First-principles data

[r2SCAN] SrAgO2 in P4/mmm: unit-cell volume = 59.28 Å³, number of atoms in the cell = 4, volume per atom = 14.82 Å³
[r2SCAN+rVV10] Nb5WTe4 in Cmmm: cell volume (20 atoms) = 445.0 Å³
[PBEsol] SrNiCuSi in R3m: unit-cell volume (hexagonal axes, Z = 3) = 222.2 Å³, volume per atom = 18.51 Å³
[rev-vdW-DF2] CN2OTe2 in P212121: conventional cell volume = 470.3 Å³, number of atoms in the cell = 24
[PBE] CsCl-type LaHg: unit cell volume = 60.02 Å³, number of formula units Z = 1
[r2SCAN] LaMoN3 in P21/m, monoclinic: cell volume (10 atoms) = 168.6 Å³, volume per atom = 16.86 Å³
[r2SCAN] Ba2Mg3Pt2 in C2/m, monoclinic: unit cell volume (14 atoms) = 372.4 Å³, volume per atom = 26.60 Å³
[r2SCAN] Ba2FeNbO6 in Fm-3m, cubic: unit cell volume = 534.1 Å³, number of formula units Z = 4